Calculated properties

Ni4In7Sn in P-43m was studied in DFT-PBEsol, where its Debye temperature from elastic wave velocities equals 266.9 K.
Within r2SCAN+rVV10, MoSe4Br in P-1 is found to have an energy above the ground-state hull of 0.0 meV per atom, a cohesion energy of 3.49 eV per atom and a ρ of 5.36 g/cm3.